Simulation summary

MS-PBEl run on hexagonal Ag3Cu [P-6m2] finished: conventional cell volume = 63.56 Å³, number of atoms in the cell = 4
r²SCAN run on tetragonal BeS3Si [P-42m] finished: unit cell volume (Z = 4) = 380.8 Å³, volume per atom = 19.04 Å³
r2SCAN+SOC run on rhombohedral C4Nb2TaV [R-3m] finished: volume of the unit cell (hexagonal axes, 24 atoms) = 255.7 Å³, volume per atom = 10.65 Å³
r²SCAN run on tetragonal CuLiS [P-42m] finished: unit cell volume (12 atoms) = 171.3 Å³
r²SCAN run on orthorhombic Ag2Eu [Imma] finished: volume of the conventional unit cell (Z = 4) = 290.6 Å³
PBEsol run on cubic NiSbY [F-43m] finished: volume of the unit cell (Z = 4) = 246.7 Å³
CAM-B3LYP run on tetragonal AlGaPbS4 [P4/nbm] finished: cell volume = 339.3 Å³, number of formula units Z = 2, volume per atom = 24.24 Å³
PBEsol run on tetragonal IrO4Sr2 [I4/mmm] (remark: doubtful) finished: unit-cell volume = 190.0 Å³, number of atoms in the cell = 14
r2SCAN+SOC run on rhombohedral AuCaGaPd [R3m] finished: unit cell volume (hexagonal axes, 12 atoms) = 249.1 Å³
PET-MAD-S 1.6 (machine-learned potential) run on cubic OSSn [P213] finished: conventional cell volume (12 atoms) = 187.9 Å³
r²SCAN run on trigonal Al5N24Zr19 [P3m1] finished: volume of the conventional unit cell (Z = 1) = 565.9 Å³, volume per atom = 11.79 Å³
PBEsol run on tetragonal O3PbTi finished: unit cell volume = 63.42 Å³, number of atoms in the cell = 5, volume per atom = 12.68 Å³
PBEsol run on orthorhombic Cd2Hg2SSeTe2 [Pmm2] finished: unit cell volume (8 atoms) = 242.8 Å³
HSE06 run on rock-salt AgF [Fm-3m] finished: conventional cell volume (Z = 4) = 124.8 Å³, volume per atom = 15.60 Å³
revPBE run on monoclinic CdMg2Te4Zn [Pm] finished: unit cell volume = 276.7 Å³, number of formula units Z = 1
PBEsol run on monoclinic NbRe2Zr [C2/m] finished: conventional cell volume (8 atoms) = 131.4 Å³